Compound  Space group  System  Functional  Harmonic lattice specific heat at 298 K computed with the PBEsol functional [J/(mol K)]
Ti<sub>3</sub>Mo<sub>2</sub>Zn  P-3m1  -  PBEsol, harmonic, at constant volume  139.2
K<sub>2</sub>Pd<sub>3</sub>Se<sub>4</sub>  Fmmm  -  PBEsol, harmonic, at constant volume  215.1
RhPtSn  Pnma  element: Sn  PBEsol, harmonic, at constant volume  72.3
cubic ZnIn2S4  Fd-3m  -  PBEsol, harmonic, at constant volume  160.3
Ti2MoGe2  P4/mbm  element: Ge  PBEsol, harmonic, at constant volume  113.0
Lu2TeO6  P42/mnm  -  PBEsol, harmonic, at constant volume  173.7
NdAl2Ge2  P-3m1, trigonal  -  PBEsol, harmonic, at constant volume  115.5
ThAu<sub>2</sub>Ga<sub>2</sub>  I4/mmm  element: Au  PBEsol, harmonic, at constant volume  121.0
CsCdAs  P6<sub>3</sub>/mmc  element: Cs  PBEsol, harmonic, at constant volume  73.2
LiVWO<sub>6</sub>  R3  -  PBEsol, harmonic, at constant volume  164.7
Sm2CuCoO6  R-3  -  PBEsol, harmonic, at constant volume  202
LaRh6Si4  P-6m2  -  PBEsol, harmonic, at constant volume  246